Computed values

At the HSE06 level, CaLa2InN in P4/mmm, #123 (on the lattice of SrLa2InN) shows a density of states N(E) averaged over approximately E_F ± 0.2 eV of 0.261 states/eV per atom.

At the PBEsol level, Fe6Al2N in P4/mmm shows a density of states N(E) averaged over approximately E_F ± 0.4 eV of 0.896 states/eV per atom, a spin polarisation of the electronic states near the Fermi level of -25.13 % and a largest local spin magnetic moment μ_spin of 2.207 μ_B.

At the r²SCAN+rVV10 level, C12H10N2O3 in P-1 shows a nearest-neighbour bond length d(C–H) of 1.08 Å, a nearest-neighbour bond length d(C–O) of 1.23 Å, a nearest-neighbour bond length d(O–N) of 1.23 Å, a nearest-neighbour bond length d(C–N) of 1.35 Å and a closest C–C contact distance of 1.38 Å.

At the PBEsol level, BaSrHf2Pd4 in P4/mmm, #123 shows an elastic shear modulus of 30 GPa and an elastic modulus of 80 GPa.

According to r²SCAN+D3(BJ), Ga2BiSbSe4Te2 in Cm has a density of 6.396 g/cm³, an average nearest-neighbor distance of 2.697 Å, a unit-cell edge length a of 20.70 Å, a b-axis lattice constant of 3.848 Å, a unit cell dimension c of 7.086 Å and a cell angle beta (conventional cell) of 106.7 degrees.

At the r2SCAN level, Ag5Ga in C2/m, #12 shows a ΔE_f of 0.01 eV/atom.

According to HSE06, LaP7 in P2_1/c, #14 has a cell volume per atom of 20.3 Å^3/atom.

At the r2SCAN level, SrVTeO6 in P-31c, #163 (at 600 K) shows a κ_L along a in a single 100 nm grain of 2.1 W/m-K, a lattice thermal conductivity along the b axis within a single 100 nm grain of 2.1 W/m-K and a lattice thermal conductivity along the c axis within a single 100 nm grain of 1.2 W/m-K.

At the r²SCAN+rVV10 shifted to the HSE06 gap level, C9H27Ge4 in R-3, #148 shows a real part of the refractive index at 589 nm with the electric field perpendicular to c of 1.77 and a c-axis refractive index at 589 nm of 1.80.

At the r2SCAN level, Rh2PdSn in I4/mmm shows a g(E_F) of 1.19 per eV per atom.

At the r2SCAN level, MgZrNi2Sb2 in I-42d, #122 (at 600 K) shows a κ_lat (a axis) of 4.2 W/m-K, a LTC along the b-axis of 4.2 W/m-K and a lattice part of the thermal conductivity along c of 3.9 W/m-K.

At the r2SCAN level, Co5MnS8 in F-43m, #216 shows an absolute difference between majority- and minority-spin VBM energies of 0.23 eV and an E_CBM(opposite spin) − E_CBM of 0.27 eV.

According to r²SCAN + SOC, MnCo2 in I4/mmm, #139 has a m_L(Co) with spins along the a direction of 0.064 μ_B.

According to r2SCAN, La3Pd3Zn8 in Immm, #71 has a plasma energy ħω_p of 3.49 eV, a root mean square (RMS) electron velocity on the Fermi surface of 3.93 ×10⁵ m/s, a ρ_0λ product of 17.5 ×10⁻¹⁶ Ω m², a smallest principal plasma frequency of 2.98 eV, a largest principal plasma frequency of 4.27 eV and a best-axis ρλ of 12.6 ×10⁻¹⁶ Ω m².

According to r²SCAN+rVV10, SnGe4 in Imma, #74 (+2.4% biaxial strain in the (100) plane) has a density of states N(E) averaged over approximately E_F ± 0.2 eV of 0.057 states/eV per atom, an energy difference ΔE with respect to the unstrained lattice of 11.87 meV atom⁻¹ and an average in-plane normal stress (+ tensile, − compressive) of 3.080 GPa.

At the r2SCAN level, Y5Mg4Ga in P4/mmm shows a cell volume per atom of 26.6 Å^3/atom.

At the r2SCAN level, CuBeGaSe3 in Cm, #8 (remark: signs depend on the cell's orientation) shows an ionic contribution to the electro-optic coefficient r33 of 0.19 pm/V, an ionic contribution to the electro-optic coefficient r11 of 0.34 pm/V, an ionic contribution to the electro-optic coefficient r31 of -0.37 pm/V, an ionic contribution to the electro-optic coefficient r53 of -0.34 pm/V, an ionic contribution to the electro-optic coefficient r21 of -0.28 pm/V and an ionic contribution to the electro-optic coefficient r62 of -0.07 pm/V.

At the r²SCAN+U level, NaUCl5 in C2/c shows a nearest-neighbour bond length d(U–Cl) of 2.58 Å and a nearest-neighbour bond length d(Na–Cl) of 2.78 Å.

According to rVV10, C10H10Br6IN2P in C2/m (at 3 GPa) has a cell volume per atom of 13.9 Å^3/atom.

According to r2SCAN, a RbSnP(21-30) slab in P6_3mc, #186 has a surface energy σ of 0.45 J/m2.

At the PBEsol level, Cr2TiNbN4 in P2/m, #10 (spins 120° spiral) shows a net spin moment of 0.00 μ_B/atom.

According to r2SCAN, CuAu-ordered Ga2AsP has a binding energy E_b of the Frohlich hole polaron of 7 meV and an electron Fröhlich polaron binding energy of 7 meV.

According to r2SCAN, Mg3Pd4Bi in R-3m, #166 has an elastic shear modulus of 31.5 GPa, an elastic modulus of 85.8 GPa, a lateral contraction ratio ν of 0.36, a density of 8.62 g/cm³, a B of 102 GPa and a universal anisotropy index A^U of 1.8.

At the r2SCAN level, CaRhZn4 in Pmma, #51 shows a cell volume per atom of 17.7 Å^3/atom.

At the r2SCAN level, La3CuGeS7 in P6_3, #173 (at 600 K) shows a κ_lat (a axis) of 1.1 W/m-K, a LTC along the b-axis of 1.1 W/m-K and a lattice part of the thermal conductivity along c of 1.5 W/m-K.

According to r²SCAN+rVV10, La6GeAs5 in C2/m, #12 has an elastic shear modulus of 35.0 GPa, an elastic modulus of 89.8 GPa, a lateral contraction ratio ν of 0.28, a density of 6.00 g/cm³, a B of 68.9 GPa and a universal anisotropy index A^U of 1.1.

According to r²SCAN + SOC, NaCr2Cl6 in C2/m has an orbital moment μ_L of Cr for b-axis magnetisation of -0.023 μ_B and an orbital moment per Cr atom for M ∥ [−0.80 0 1] of -0.022 μ_B.

According to r2SCAN, V6IrAl in Amm2 has a resistivity–mean free path product along the worst axis of 32.8 ×10⁻¹⁶ Ω m².

At the r2SCAN level, Ta3Sb2 in R-3m shows a density of 12.34 g/cm³, an average nearest-neighbor distance of 2.865 Å, a unit-cell edge length a of 5.831 Å, a unit cell dimension c of 21.56 Å and an average nearest-neighbor distance at the 11-coordinate Ta site of 2.932 Å.

At the r²SCAN with HSE06 band edges level, a zirconium monogermanide/4H-SiC (0001) Schottky contact (remark: this method failed its lab check) shows a Schottky barrier to the conduction band of 1.19 eV and a Schottky barrier to the valence band of 1.94 eV.

At the r2SCAN level, La2Pd4GeSi3 in P-4m2, #115 shows an elastic shear modulus of 47.0 GPa, an elastic modulus of 125 GPa, a lateral contraction ratio ν of 0.33, a density of 7.66 g/cm³, a B of 125 GPa and a universal anisotropy index A^U of 0.77.

According to r2SCAN, Cu2CdSiTeSe3 in Cm, #8 has a bandgap pressure coefficient α_P of 57.7 meV/GPa, a calculated hydrostatic deformation potential of the gap (dE_g/dlnV) of -3.63 eV, a calculated hydrostatic deformation potential of the lowest direct gap (dE/d ln V) of -3.63 eV and a B of 62.9 GPa.